Calculated properties

Crystal; Symmetry; Method; γ [mJ/(mol K²)]
YPd2In; Fm-3m; PBEsol with the coupling to phonons; 7.48
rock-salt indium monophosphide; Fm-3m; PBEsol with the coupling to phonons; 4.79
Sn3CoSr; I4mm; PBEsol with the coupling to phonons; 7.17
SnTh2Po; R-3m; PBEsol with the coupling to phonons; 9.29
PbCdNa; P4/nmm; PBEsol with the coupling to phonons; 3.19
TcTa; Pm-3m; PBEsol with the coupling to phonons; 1.28
Ni3Sn-type lanthanum trialuminide; P6_3/mmc; PBEsol with the coupling to phonons; 4.61
RhCdSb; F-43m; PBEsol with the coupling to phonons; 7.38